Computed values

With r2SCAN+rVV10, we obtain for Rh(111) on WB(112) (α-MoB structure) a spacing of 1.68 Å. With r2SCAN+rVV10, we obtain for the V (110)/ZrO₂ (101) (tetragonal zirconia type) interface a spacing of 1.30 Å. Calculations on the Cu (111)/monoclinic tungsten trioxide-type WO₃ (001) interface with r2SCAN+rVV10 yield a spacing of 1.47 Å. With r2SCAN+rVV10, we obtain for the Mo (110)/ZrO₂ (100) (polar orthorhombic hafnia type) interface a spacing of 1.48 Å. Calculations on the La (111)/anti-anatase-type Mo₂N (001) interface with r2SCAN+rVV10 yield a spacing of 2.25 Å. With r2SCAN+rVV10, we obtain for Fe(110) on ZnGa2O4(001) (spinel structure) a spacing of 1.61 Å. Calculations on the Au (111)/baryte-type BaSO₄ (001) interface with r2SCAN+rVV10 yield a spacing of 2.50 Å. With r2SCAN+rVV10, we obtain for the TiN (001)/B-type pentoxide-type Ta₂O₅ (110) interface a spacing of 2.03 Å. With r2SCAN+rVV10, we obtain for the TiN (001)/Ta-terminated ε-Fe2N-type Ta₂N (0001) interface a spacing of 2.03 Å. Calculations on the RuAl (110)/fluorite-type CaF₂ (111) interface with r2SCAN+rVV10 yield a spacing of 2.13 Å. With r2SCAN+rVV10, we obtain for the Sb (0001)/rock salt-type NaF (001) interface a spacing of 3.55 Å. With r2SCAN+rVV10, we obtain for the Au (001)/rutile-type MgF₂ (110) interface a spacing of 2.20 Å. With r2SCAN+rVV10, we obtain for the Rh (111)/HfO₂ (001) (baddeleyite type) interface a spacing of 1.84 Å. With r2SCAN+rVV10, we obtain for the Pt (111)/scheelite-type LiYF₄ (101) interface a spacing of 2.28 Å. Calculations on the TiAl (101)/rock salt-type LiF (001) interface with r2SCAN+rVV10 yield a spacing of 2.32 Å. With r2SCAN+rVV10, we obtain for the Ag (111)/B-type pentoxide-type Ta₂O₅ (110) interface a spacing of 2.27 Å. With r2SCAN+rVV10, we obtain for the Ta (110)/C (110) (diamond type) interface a spacing of 1.85 Å. Calculations on the Al (111)/rock salt-type KCl (001) interface with r2SCAN+rVV10 yield a spacing of 2.98 Å. Calculations on the Zr (0001)/rock salt-type KBr (110) interface with r2SCAN+rVV10 yield a spacing of 2.27 Å. Calculations on the Al (001)/TiO₂ (110) (rutile type) interface with r2SCAN+rVV10 yield a spacing of 1.39 Å. Calculations on the Pd (111)/zircon-type HfSiO₄ (100) interface with r2SCAN+rVV10 yield a spacing of 1.94 Å. Calculations on the Ti (0001)/orthorhombic perovskite-type LaScO₃ (010) interface with r2SCAN+rVV10 yield a spacing of 1.23 Å. Calculations on the Rh (001)/Al₂O₃ (01−12) (corundum type) interface with r2SCAN+rVV10 yield a spacing of 1.99 Å. Calculations on the Au (111)/scheelite-type PbWO₄ (101) interface with r2SCAN+rVV10 yield a spacing of 2.56 Å. Calculations on the CuPd (110)/orthorhombic perovskite-type YAlO₃ (100) interface with r2SCAN+rVV10 yield a spacing of 2.05 Å.